vacancy-ordered double perovskite Rb2PtBr6 (Fm-3m) | DFT-PBE | unit cell volume 1245 Å³ | number of formula units Z 4 | volume per atom 34.57 Å³
Ba2AuZnN (P21/m) | r2SCAN+rVV10 | unit cell volume (10 atoms) 258.8 Å³ | volume per atom 25.88 Å³
HfSm3K3S8 (No. 166) | r2SCAN+rVV10 | unit cell volume (hexagonal axes, 45 atoms) 1233 Å³
ScYGeSiO7 (No. 1) | DFT-PBE | unit cell volume (Z = 1) 142.8 Å³ | volume per atom 12.98 Å³
TlCaSbBr2F4 (No. 5) | PET-MAD-S 1.6 (machine-learned potential) | unit cell volume (18 atoms) 443.2 Å³
NiFe3B2 (No. 42) | DFT-PBEsol | unit cell volume 207.9 Å³ | number of atoms in the cell 24 | volume per atom 8.661 Å³
WSc7Bi7Sr16BaO48 (No. 2) | hybrid DFT (HSE06) | unit cell volume (Z = 1) 1117 Å³
ZnMgCaN2 (No. 13) | MACE-MPA-0 (machine-learned potential) | unit cell volume (20 atoms) 258.6 Å³
cotunnite-type ThO2 | hybrid DFT (HSE06) | unit cell volume 163.0 Å³ | number of atoms in the cell 12
ScAgS2 (No. 60) | r2SCAN+rVV10 | unit cell volume (Z = 4) 300.3 Å³
AlGaP2 (No. 156) | DFT-PBE | unit cell volume 83.45 Å³ | number of formula units Z 1 | volume per atom 20.86 Å³
MnAg2F6 (No. 164) | DFT (r2SCAN) | unit cell volume 110.1 Å³ | number of formula units Z 1 | volume per atom 12.23 Å³
BiAl4Sb3 (No. 107) | r2SCAN+D3(BJ) | unit cell volume 448.8 Å³ | number of formula units Z 2
Si5Ge2C (No. 111) | r2SCAN+rVV10 | unit cell volume (Z = 1) 141.8 Å³
NiAuSe2 (No. 38) | SevenNet-0 (machine-learned potential) | unit cell volume 530.0 Å³ | number of formula units Z 6 | volume per atom 22.08 Å³
V2Sr2O7 (No. 12) | DFT-PBEsol | unit cell volume (22 atoms) 357.1 Å³
orthorhombic NiTiSi (No. 62) | PET-OMAD-S (machine-learned potential) | unit cell volume (Z = 4) 153.7 Å³
SnZrO4 (No. 65) | PET-MAD-S 1.6+D3(BJ) (machine-learned potential) | unit cell volume (Z = 2) 149.1 Å³
GaBiSe2Te (No. 160) | r2SCAN+D3(BJ) | unit cell volume (hexagonal axes, Z = 3) 410.2 Å³
PaDyN2Se (No. 107) | DFT (r2SCAN) | unit cell volume 183.0 Å³ | number of formula units Z 2
C5H10N2O2 (No. 14) | r2SCAN+rVV10 | unit cell volume (Z = 4) 647.5 Å³
CaWO4 (I41/a) | hybrid DFT (HSE06) | unit cell volume (Z = 4) 315.8 Å³ | volume per atom 13.16 Å³
Au2Th (No. 191) | DFT (r2SCAN) | unit cell volume (Z = 1) 68.22 Å³
RuMn3Ti4 (No. 47) | MS-PBEl | unit cell volume (Z = 1) 108.9 Å³